First-principles data

formula  symmetry  theory  average electron effective mass [m0]
LiBeBO<sub>3</sub>  P-1  DFT-r2SCAN  0.64